[r2SCAN, static, by perturbation theory] VO2(OH) (space group No. 9): static powder SHG coefficient = 25.59 pm/V, static SHG coefficient d for parallel polarizations in the optimal direction = 35.76 pm/V
[r2SCAN, static, by perturbation theory] RbTaWN4 (space group No. 7): static powder SHG coefficient = 7.69 pm/V, static SHG coefficient d for parallel polarizations in the optimal direction = 12.41 pm/V
[r2SCAN, static, by perturbation theory] KGaI2Br2 (space group No. 9): static powder SHG coefficient = 4.96 pm/V, static SHG coefficient d for parallel polarizations in the optimal direction = 7.63 pm/V
[r2SCAN, static, by perturbation theory] NaNbMoO6 (space group P21): static powder SHG coefficient = 19.20 pm/V, static SHG coefficient d for parallel polarizations in the optimal direction = 31.10 pm/V